Computed values

Cu2AlSe2S (Cc, monoclinic) was studied in r²SCAN, where its Cv (T = 50 K) equals 41.4 J/(mol K), its Cv (T = 100 K) equals 85.8 J/(mol K), its Cv (T = 200 K) equals 124.2 J/(mol K), its Cv (T = 298 K) equals 136.8 J/(mol K), its Cv (T = 600 K) equals 146.4 J/(mol K) and its Cv (T = 1000 K) equals 148.2 J/(mol K). Within r²SCAN+rVV10, IrAsTe4 (P2/m, monoclinic) is found to have an E_above_hull of 99 meV per atom, a cohesive energy of 3.60 eV/atom, a Fermi-level density of states of 0.44 per eV per atom, a bare Sommerfeld coefficient of 6.24 mJ/(mol K²), a density of 8.36 g/cm^3 and a ΔHf (incl. SOC) of -0.152 eV/atom. Within r²SCAN, Sc3Cu4Ga2 (P-3m1, trigonal) is found to have an E_above_hull of 86 meV per atom, a cohesive energy of 4.07 eV/atom, a Fermi-level density of states of 0.33 per eV per atom, a bare Sommerfeld coefficient of 7.11 mJ/(mol K²) and a density of 6.35 g/cm^3. Within r²SCAN, Ti5VC6 (C2/m, monoclinic) is found to have a Cv (T = 50 K) of 7 J/(mol K), a Cv (T = 100 K) of 49 J/(mol K), a Cv (T = 200 K) of 144 J/(mol K), a Cv (T = 298 K) of 204 J/(mol K), a Cv (T = 600 K) of 269 J/(mol K) and a Cv (T = 1000 K) of 288 J/(mol K). Lu2FeCo3 (P4_332, cubic) was studied in r²SCAN, quasi-harmonic to first order, at constant pressure, with the electrons' part, if any, where its heat capacity at constant pressure at 300 K (r2SCAN) equals 148.2 J/(mol K). Within r²SCAN, RbNa4Cu3F12 (Im-3, cubic) is found to have an E_above_hull of 45 meV per atom, a cohesive energy of 3.76 eV/atom, a Fermi-level density of states of 0.76 per eV per atom, a bare Sommerfeld coefficient of 36.0 mJ/(mol K²) and a density of 3.77 g/cm^3. NaSn2I5 (Cmcm, orthorhombic) was studied in a learned potential, harmonic, on a structure that the potential relaxed and DFT didn't, where its MLIP ratio of the top to the bottom of the first phonon gap (1 if gapless) equals 1, its zero-point energy from a machine-learned potential equals 13.3 meV per atom and its S_vib (298 K, MLIP) equals 448.8 J/(mol K). Within r²SCAN, BaPbGeO4 (P2_12_12_1, orthorhombic) is found to have a S_vib at 50 K of 27.3 J/(mol K), a S_vib at 100 K of 70.0 J/(mol K), a S_vib at 200 K of 140.7 J/(mol K), a S_vib at 298 K of 193.9 J/(mol K), a S_vib at 600 K of 301.7 J/(mol K) and a S_vib at 1000 K of 387.1 J/(mol K). Eu3Re2O10 (C2/m, monoclinic) was studied in r²SCAN, where its E_above_hull equals 32 meV per atom, its cohesive energy equals 5.88 eV/atom, its Fermi-level density of states equals 0.84 per eV per atom, its bare Sommerfeld coefficient equals 29.7 mJ/(mol K²), its density equals 8.52 g/cm^3 and its ΔHf (incl. SOC) equals -2.549 eV/atom. Within r²SCAN, ScMnGa (Imma, orthorhombic) is found to have an E_above_hull of 35 meV per atom, a cohesive energy of 3.82 eV/atom, a Fermi-level density of states of 0.66 per eV per atom, a bare Sommerfeld coefficient of 4.68 mJ/(mol K²) and a density of 5.48 g/cm^3. Ag2Au8Ga (C2/m, monoclinic) was studied in r²SCAN, where its E_above_hull equals 32 meV per atom, its cohesive energy equals 3.32 eV/atom, its Fermi-level density of states equals 0.27 per eV per atom, its bare Sommerfeld coefficient equals 6.9 mJ/(mol K²), its density equals 16.19 g/cm^3 and its ΔHf (incl. SOC) equals -0.052 eV/atom. TiAgGe2 (P4/nmm) was studied in PBEsol+DMFT, where its electronic specific-heat coefficient γ equals 4.956 mJ/(mol K²). Within r²SCAN, Sc2ZrCu9 (R-3m, rhombohedral) is found to have an E_above_hull of 50 meV per atom, a cohesive energy of 4.23 eV/atom, a Fermi-level density of states of 0.79 per eV per atom, a bare Sommerfeld coefficient of 22.3 mJ/(mol K²) and a density of 7.38 g/cm^3. BaMg2Co (Cmcm, orthorhombic) was studied in PBEsol+DMFT, where its electronic specific-heat coefficient γ equals 14.360 mJ/(mol K²). A (100) film of TaSiP (about 8 Å thick (on the ordered crystal's own axes), with Nb for the outermost Ta) was studied in PBEsol+DMFT, where its electronic specific-heat coefficient γ equals 3.834 mJ/(mol K²). GaAlSe3 (Cc, monoclinic) was studied in PET-OMAD-S (machine-learned potential), where its orientation-averaged linear thermal expansion coefficient αL(300 K) equals 12.65 10⁻⁶/K, its overall Grueneisen parameter (T = 300 K) equals 0.730, its Cp at 300 K equals 116.35 J/(mol K) and its 298.15 K entropy equals 174.00 J/(mol K). CsCdAsO4 (P2_1/m, monoclinic) was studied in r²SCAN, where its S_vib at 50 K equals 32.9 J/(mol K), its S_vib at 100 K equals 78.4 J/(mol K), its S_vib at 200 K equals 148.4 J/(mol K), its S_vib at 298 K equals 199.5 J/(mol K), its S_vib at 600 K equals 305.9 J/(mol K) and its S_vib at 1000 K equals 391.3 J/(mol K). Au5InSb (P4/mmm, tetragonal) was studied in r²SCAN, where its E_above_hull equals 70 meV per atom, its cohesive energy equals 3.18 eV/atom, its Fermi-level density of states equals 0.32 per eV per atom, its bare Sommerfeld coefficient equals 5.25 mJ/(mol K²), its density equals 14.26 g/cm^3 and its ΔHf (incl. SOC) equals -0.021 eV/atom. Within r²SCAN+U, CaPu2F7 (R-3m, rhombohedral) is found to have an E_above_hull of 76 meV per atom, a Fermi-level density of states of 0.87 per eV per atom, a bare Sommerfeld coefficient of 20.5 mJ/(mol K²), a density of 6.79 g/cm^3 and a density of states at the Fermi energy including spin-orbit interaction of 0.78 per eV per atom. Measurements on LiH (Fm-3m) find a linear thermal expansion coefficient of 47.5 10⁻⁶/K (polycrystal, 300 to 644 K, mean, pressed rods, dilatometry), a heat capacity of 27.9 J/(mol K) (298.15 K) and a standard entropy of 20 J/(mol K) (cubic). rocksalt LiH was studied in GGA-PBEsol (remark: doubtful), where its orientation-averaged linear thermal expansion coefficient αL(300 K) equals 27.80 10⁻⁶/K, its overall Grueneisen parameter (T = 300 K) equals 1.090, its Cp at 300 K equals 27.58 J/(mol K) and its 298.15 K entropy equals 18.198 J/(mol K). CuNiMnO4 (P4_322, tetragonal) was studied in a learned potential, harmonic, on a structure that the potential relaxed and DFT didn't, where its MLIP ratio of the top to the bottom of the first phonon gap (1 if gapless) equals 1, its zero-point energy from a machine-learned potential equals 68.5 meV per atom and its S_vib (298 K, MLIP) equals 123.9 J/(mol K). Ba4YRe2O12 (R-3m, rhombohedral) was studied in r²SCAN, where its E_above_hull equals 0.0 meV per atom, its cohesive energy equals 6.02 eV/atom, its Fermi-level density of states equals 0.28 per eV per atom, its bare Sommerfeld coefficient equals 12.3 mJ/(mol K²), its density equals 7.21 g/cm^3 and its ΔHf (incl. SOC) equals -2.779 eV/atom. V3GaC (Cmcm, orthorhombic) was studied in r²SCAN, harmonic, at constant volume, where its harmonic vibrational heat capacity at 298 K calculated with r2SCAN equals 100.5 J/(mol K). SrCu5P3 (Cmcm) was studied in r²SCAN, where its E_above_hull equals 0.0 meV per atom, its cohesive energy equals 3.91 eV/atom, its Fermi-level density of states equals 0.35 per eV per atom, its bare Sommerfeld coefficient equals 7.29 mJ/(mol K²) and its density equals 6.10 g/cm^3.